Simulation summary

1. Au2CsPuSb2 (P-3m1, No. 164): HSE06 calculated energy band gap 0.00 eV
2. Ba3Cl2IP3Sr3 (Cm, No. 8), -2.4% biaxial strain in the (001) plane: HLE17 calculated energy band gap 2.01 eV
3. Rb2Pa(BO3)2 (R-3m): HSE06 calculated energy band gap 2.84 eV
4. BLiSe2 (I-42d, No. 122): G0W0 with spin-orbit coupling calculated energy band gap 3.34 eV